Calculated properties

Task: estimate the GGA-PBE result for tetragonal ULaO4 in I4_1/a.
Answer: largest atom-resolved magnetic moment 0.92 μ_B, Js 0.14 T, magnitude of the spin polarisation P at the Fermi energy 100 % and magnetic energy difference ΔE = E_other − EFM (lowest-energy other order) 15 meV per magnetic atom

Q: What does r²SCAN give for ScMnCo4 in F-43m?
A: The largest atom-resolved magnetic moment is 3.84 μ_B, the Js is 1.48 T, the magnitude of the spin polarisation P at the Fermi energy is 77 % and the magnetic energy difference ΔE = E_other − EFM (lowest-energy other order) is 120.7 meV per magnetic atom.

Task: estimate the r²SCAN result for rhombohedral TcScLaBaO6 in R3.
Answer: largest atom-resolved magnetic moment 1.65 μ_B, Js 0.00 T and magnetic energy difference ΔE = E_other − EFM (lowest-energy other order) -31 meV per magnetic atom

Task: estimate the r²SCAN result for monoclinic OsLi4O5 in C2/c.
Answer: largest atom-resolved magnetic moment 0.78 μ_B and Js 0.00 T

Task: estimate the r²SCAN+rVV10 result for orthorhombic VThB4 in Cmmm.
Answer: largest atom-resolved magnetic moment 0.97 μ_B, Js 0.00 T, magnitude of the spin polarisation P at the Fermi energy 0.0 % and magnetic energy difference ΔE = E_other − EFM (lowest-energy other order) -53 meV per magnetic atom

Task: estimate the r²SCAN result for cubic CuNi6MnH2 in Fm-3m.
Answer: largest atom-resolved magnetic moment 3.73 μ_B, Js 0.79 T, magnitude of the spin polarisation P at the Fermi energy 59 % and magnetic energy difference ΔE = E_other − EFM (lowest-energy other order) 165 meV per magnetic atom

Task: estimate the r²SCAN result for tetragonal CrCu2O5 in I4_1/a.
Answer: largest atom-resolved magnetic moment 0.58 μ_B, Js 0.00 T and magnetic energy difference ΔE = E_other − EFM (lowest-energy other order) -17.8 meV per magnetic atom

Task: estimate the r²SCAN result for tetragonal Fe2CaS4 in I422.
Answer: largest atom-resolved magnetic moment 3.29 μ_B and Js 0.00 T

Q: What does r²SCAN give for orthorhombic FeNiLiO4 in Imma?
A: The largest atom-resolved magnetic moment is 3.84 μ_B, the Js is 0.00 T and the magnetic energy difference ΔE = E_other − EFM (lowest-energy other order) is -294 meV per magnetic atom.

Q: What does r²SCAN+U give for LiCoAlF6 in P42nm (remark: the magnetic order is undecided)?
A: The largest atom-resolved magnetic moment is 2.65 μ_B, the Js is 0.38 T and the magnetic energy difference ΔE = E_other − EFM (lowest-energy other order) is 0.0 meV per magnetic atom.

Experimentally, FeCl2 (R-3m) has an ordered moment of 4.2 μB (for Fe, 4.2 K). Experimentally, FeCl2 (phase not stated) has a saturation magnetisation of 0.758 T (single crystal, along c, 1.3 K, field-induced saturation of a metamagnet).
Q: What does r²SCAN+U+rVV10 give for FeCl2 in C2/m?
A: The largest atom-resolved magnetic moment is 3.62 μ_B, the Js is 0.00 T and the magnetic energy difference ΔE = E_other − EFM (lowest-energy other order) is -1 meV per magnetic atom.

Task: estimate the r²SCAN result for BaVS3 in C2/c.
Answer: largest atom-resolved magnetic moment 1.68 μ_B, Js 0.00 T and magnetic energy difference ΔE = E_other − EFM (lowest-energy other order) -3 meV per magnetic atom